Ga<sub>2</sub>ZnNi<sub>3</sub> in #191 / r2SCAN meta-GGA / total magnetic moment: 0.00 μB per formula unit
Al<sub>2</sub>Tc<sub>2</sub>GeSi in #7 / r2SCAN meta-GGA / total magnetic moment: 0.00 μB per formula unit
GeSb<sub>3</sub>Te<sub>6</sub> in #11 / r2SCAN+rVV10 / total magnetic moment: 0.00 μB per formula unit
CoAuNa<sub>2</sub>O<sub>4</sub> in #8 / HSE12s / total magnetic moment: 0.00 μB per formula unit
BiPtDy in #216 / r2SCAN meta-GGA (remark: other calculations of this phase find no net moment) / total magnetic moment: 4.89 μB per formula unit
TiMoHfO<sub>6</sub> in #156 / DFT-LDA (remark: another spin order may be lower) / total magnetic moment: 1.97 μB per formula unit
InLiI<sub>2</sub> in #122 / HSE06+D3 / total magnetic moment: 0.00 μB per formula unit
BeMn<sub>3</sub>Nb<sub>3</sub>SiP in #174 / r2SCAN meta-GGA / total magnetic moment: 0.00 μB per formula unit
Ca<sub>15</sub>Ag<sub>16</sub>ZnP<sub>16</sub>O<sub>64</sub> in #1 / r2SCAN meta-GGA / total magnetic moment: 0.00 μB per formula unit
Zn<sub>3</sub>MnSeTe<sub>3</sub> in #38 / HSE06 hybrid DFT (remark: another spin order may be lower) / total magnetic moment: 5.00 μB per formula unit
Nb2VO5 in C2/m / r2SCAN+U / total magnetic moment: 0.00 μB per formula unit
CuH<sub>4</sub>NiO<sub>4</sub> in #2 / HSE06 hybrid DFT (remark: another spin order may be lower) / total magnetic moment: 3.0 μB per formula unit